Computed values

DFT-r2SCAN run on CoZnGa2 (space group P42/mnm) finished: energy of formation = -0.17 eV/atom
evGW0@r2SCAN run on RbAgF6 (space group No. 148) finished: theoretical band gap = 6.23 eV
r2SCAN+rVV10 run on amorphous Si50P30K20 oxide (remark: a learned potential made the glass) finished: mean Born charge (K) = 1.21 e, mean Born charge (O) = -1.54 e, mean Born charge (P) = 3.30 e, mean Born charge (Si) = 3.25 e
r2SCAN+rVV10 run on La10Ga5Cl4 (space group I4/mcm) finished: nearest neighbours (Ga–Ga) = 2.73 Å, nearest neighbours (La–Cl) = 3.00 Å, nearest neighbours (La–Ga) = 3.09 Å
DFT-r2SCAN run on CsRbTc2O8 (space group R-3m) finished: electrons per atom (filled shells, Cs 5p) = 6.0, band centre from the valence band top (filled shells, Cs 5p) = -5.15 eV, electrons per atom (filled shells, Rb 4p) = 6.0, band centre from the valence band top (filled shells, Rb 4p) = -7.47 eV, electrons per atom (filled shells, Tc 4d) = 4.2, band centre from the valence band top (filled shells, Tc 4d) = -3.81 eV
DFT-r2SCAN run on Sc2Ni3Si5 (space group No. 36) finished: plasma frequency = 1.97 eV, rms Fermi velocity = 2.68 ×10⁵ m/s, resistivity times mean free path = 39.9 ×10⁻¹⁶ Ω m², lowest plasma frequency = 0.79 eV, highest plasma frequency = 2.42 eV, resistivity times mean free path along best axis = 23.7 ×10⁻¹⁶ Ω m²
DFT-r2SCAN run on MgFe3Ru3P4 (space group No. 187) finished: volume = 13.0 Å³/atom
DFT-r2SCAN run on ZnInGa4 (space group No. 12) finished: mean Bader charge (Zn) = 0.01 e, mean Bader charge (In) = 0.29 e, mean Bader charge (Ga) = -0.08 e
r2SCAN+rVV10 run on BaAl2SnS6 (space group No. 15), T/K = 300 finished: median free path (heat carriers) = 45 nm, median speed (heat carriers) = 2.5 km/s, median lifetime (heat carriers) = 17 ps
SOGGA run on NbRuCoAl (space group F-43m) finished: net moment = 0.24 μB/atom
r2SCAN+rVV10 run on film of aluminum phosphide (111)A on trigonal praseodymium(III) oxide (0001) finished: work of separation = 2.08 J/m², shortest distance across = 1.83 Å, interface dipole = 1.31 eV
DFT-HSE06 run on BaRhO6I (space group No. 149), P = 5 GPa (remark: doubtful: two programs disagree under PBEsol) finished: volume = 14.4 Å³/atom